r2SCAN run on Nb5Ir4Zn [P4/mmm] finished: average atomic basin volume of niobium from Bader analysis = 13.4 Å^3, average atomic basin volume of iridium from Bader analysis = 19.0 Å^3, average atomic basin volume of zinc from Bader analysis = 16.0 Å^3
r2SCAN run on BaPd(PO4)2 [C2/m] finished: average atomic basin volume of barium from Bader analysis = 24.9 Å^3, average atomic basin volume of palladium from Bader analysis = 10.5 Å^3, average atomic basin volume of phosphorus from Bader analysis = 2.9 Å^3, average atomic basin volume of oxygen from Bader analysis = 14.8 Å^3
r²SCAN+rVV10 run on CuCd2GaSe4 [I-42m] finished: average atomic basin volume of copper from Bader analysis = 15.9 Å^3, average atomic basin volume of cadmium from Bader analysis = 21.6 Å^3, average atomic basin volume of gallium from Bader analysis = 14.9 Å^3, average atomic basin volume of selenium from Bader analysis = 31.1 Å^3
r2SCAN run on La6Au3N2 [I4/mmm] finished: average atomic basin volume of lanthanum from Bader analysis = 24.2 Å^3, average atomic basin volume of gold from Bader analysis = 39.9 Å^3, average atomic basin volume of nitrogen from Bader analysis = 16.4 Å^3
r²SCAN+rVV10 run on Tl3Y3PaS8 [R-3m] finished: average atomic basin volume of thallium from Bader analysis = 31.0 Å^3, average atomic basin volume of yttrium from Bader analysis = 14.5 Å^3, average atomic basin volume of protactinium from Bader analysis = 19.9 Å^3, average atomic basin volume of sulfur from Bader analysis = 31.2 Å^3
r²SCAN+rVV10 run on NH4F [P6_3mc] finished: average atomic basin volume of nitrogen from Bader analysis = 17.6 Å^3, average atomic basin volume of hydrogen from Bader analysis = 2.4 Å^3, average atomic basin volume of fluorine from Bader analysis = 18.2 Å^3
r2SCAN run on Pt3Sn4 [R-3m] finished: average atomic basin volume of platinum from Bader analysis = 23.2 Å^3, average atomic basin volume of tin from Bader analysis = 19.8 Å^3
r2SCAN run on ScMgAgAl [F-43m] finished: average atomic basin volume of scandium from Bader analysis = 12.4 Å^3, average atomic basin volume of magnesium from Bader analysis = 6.2 Å^3, average atomic basin volume of silver from Bader analysis = 28.5 Å^3, average atomic basin volume of aluminum from Bader analysis = 28.5 Å^3
r2SCAN run on Tm8Rh5C12 [C2/m] finished: average atomic basin volume of thulium from Bader analysis = 13.7 Å^3, average atomic basin volume of rhodium from Bader analysis = 19.5 Å^3, average atomic basin volume of carbon from Bader analysis = 11.6 Å^3
r2SCAN run on MgTiO3 [P-1] finished: average atomic basin volume of magnesium from Bader analysis = 5.1 Å^3, average atomic basin volume of titanium from Bader analysis = 7.8 Å^3, average atomic basin volume of oxygen from Bader analysis = 18.6 Å^3
r²SCAN+rVV10 run on C14H12Cl2O2 [P-1] finished: average atomic basin volume of carbon from Bader analysis = 9.3 Å^3, average atomic basin volume of hydrogen from Bader analysis = 6.2 Å^3, average atomic basin volume of oxygen from Bader analysis = 16.1 Å^3, average atomic basin volume of chlorine from Bader analysis = 28.4 Å^3
r2SCAN run on Pd2OF2 [P1] finished: average atomic basin volume of palladium from Bader analysis = 15.7 Å^3, average atomic basin volume of oxygen from Bader analysis = 10.8 Å^3, average atomic basin volume of fluorine from Bader analysis = 12.8 Å^3
r2SCAN run on Ti3CAsN [P-3m1] finished: average atomic basin volume of titanium from Bader analysis = 8.6 Å^3, average atomic basin volume of carbon from Bader analysis = 13.2 Å^3, average atomic basin volume of arsenic from Bader analysis = 20.6 Å^3, average atomic basin volume of nitrogen from Bader analysis = 11.9 Å^3
r2SCAN run on U2PuN3 [Immm] finished: average atomic basin volume of uranium from Bader analysis = 17.8 Å^3, average atomic basin volume of plutonium from Bader analysis = 18.0 Å^3, average atomic basin volume of nitrogen from Bader analysis = 11.9 Å^3
r2SCAN run on Mg3Zr2TiN6 [C2/m] finished: average atomic basin volume of magnesium from Bader analysis = 4.8 Å^3, average atomic basin volume of zirconium from Bader analysis = 10.2 Å^3, average atomic basin volume of titanium from Bader analysis = 7.6 Å^3, average atomic basin volume of nitrogen from Bader analysis = 14.8 Å^3
r2SCAN run on Ca2PdSn2 [P4/mbm] finished: average atomic basin volume of calcium from Bader analysis = 15.3 Å^3, average atomic basin volume of palladium from Bader analysis = 29.7 Å^3, average atomic basin volume of tin from Bader analysis = 33.6 Å^3